DFT results

When Y2MgS4 (Cmc2_1) is calculated with r2SCAN, the theoretical band gap is 1.72 eV. When Y2MgS4 (phase not stated) is measured, the band gap is 2.38 eV (monoclinic).

When CsKPbBr4 (I4mm) is calculated with HSE06, the theoretical band gap is 2.87 eV.